Formula  Symmetry  Case  Functional  Isomer shift at Np nuclei (NpAl2 standard) [mm/s]
RhNpRuO6  P-31c  Mössbauer hyperfine parameters of 237Np  DFT (r2SCAN)  -48